First-principles data

According to DFT (r2SCAN), Al2 In3 Sr3 (Cmcm) has a states at the Fermi level per eV per atom of its element (Sr 4d) of 0.26, a states at the Fermi level per eV per atom of its element (In 5s) of 0.029, a states at the Fermi level per eV per atom of its element (In 5p) of 0.30 and a states at the Fermi level per eV per atom of its element (Al 3p) of 0.18. According to DFT (PBEsol), a neutral Ti vacancy (site 2 of 2) in Mo5 N4 Ti2 V1 (Pmm2) (24-atom cell, from the pure elements) has a formation energy of 3.53 eV.